Computed values

According to phonons alone in r²SCAN, at 300 K, SrMg4Si in Cmcm has a mean free path of conduction electrons at room temperature with the r2SCAN meta-GGA of 14.6 nm.

At the phonons alone in r²SCAN, at 300 K level, Pb1 S2 Ta1 in P63/mmc shows a mean free path of conduction electrons at room temperature with the r2SCAN meta-GGA of 13.5 nm.

At the phonons alone in r²SCAN, at 300 K level, Ga1 Yb1 in Pm-3m shows a mean free path of conduction electrons at room temperature with the r2SCAN meta-GGA of 7.6 nm.

At the phonons alone in r²SCAN, at 300 K level, chromium phosphide (CrP) in P-6m2 shows a mean free path of conduction electrons at room temperature with the r2SCAN meta-GGA of 5.6 nm.

At the phonons alone in r²SCAN, at 300 K level, Hf3W2ReGe3 in Amm2 shows a mean free path of conduction electrons at room temperature with the r2SCAN meta-GGA of 1.4 nm.

At the phonons alone in r²SCAN, at 300 K level, LiCu2Al in Fm-3m shows a mean free path of conduction electrons at room temperature with the r2SCAN meta-GGA of 18.9 nm.

At the phonons alone in r²SCAN, at 300 K level, Al9 Ba1 Co2 in P6/mmm shows a mean free path of conduction electrons at room temperature with the r2SCAN meta-GGA of 24.7 nm.

At the phonons alone in r²SCAN, at 300 K level, Al1 Ca2 Pd3 in R-3m shows a mean free path of conduction electrons at room temperature with the r2SCAN meta-GGA of 11.9 nm.